Computed values

When a-Sb50Ge17Se33 is calculated with r²SCAN+rVV10 (remark: a learned potential made the glass; this method failed its lab check; its conductivities tend to be low), the thermal conductivity (Allen-Feldman, 100 K) is 0.146 W/(m·K), the thermal conductivity (Allen-Feldman, 150 K) is 0.152 W/(m·K), the thermal conductivity (Allen-Feldman, 200 K) is 0.155 W/(m·K), the thermal conductivity (Allen-Feldman, 250 K) is 0.156 W/(m·K), the thermal conductivity (Allen-Feldman, 400 K) is 0.157 W/(m·K) and the thermal conductivity (Allen-Feldman, 500 K) is 0.158 W/(m·K).
When a-Si60C10N11H19 (2.290 g/cm3) is calculated with r²SCAN+rVV10 (remark: a learned potential made the glass; the alloy has partly unmixed; this method failed its lab check; its conductivities tend to be low), the thermal conductivity (Allen-Feldman, 100 K) is 0.376 W/(m·K), the thermal conductivity (Allen-Feldman, 150 K) is 0.510 W/(m·K), the thermal conductivity (Allen-Feldman, 200 K) is 0.591 W/(m·K), the thermal conductivity (Allen-Feldman, 250 K) is 0.641 W/(m·K), the thermal conductivity (Allen-Feldman, 400 K) is 0.711 W/(m·K) and the thermal conductivity (Allen-Feldman, 500 K) is 0.730 W/(m·K).